Simulation summary

Crystal	Space group	Functional	Result
BInN2	P-4m2	GGA-PBEsol	C13 155.2 GPa; C33 428.6 GPa; C44 118.6 GPa; Poisson's ratio ν_H in the Hill approximation 0.279; aggregate compressional wave velocity V_P 7.590 km s⁻¹; speed of sound (shear waves, polycrystal) 4.202 km s⁻¹
Nb-Mo compound NbMo3	P4/mmm	GGA-PBEsol	C13 153.5 GPa; C33 460.4 GPa; C44 90.66 GPa; isotropically averaged Drude plasma energy 7.748 eV; intraband plasma frequency ω_p (E ∥ ab) 7.769 eV; c-axis Drude plasma frequency 7.705 eV